Calculations on PbTiO2S [Amm2] with optB86b-vdW yield a unit-cell volume (10 atoms) of 157.8 Å³.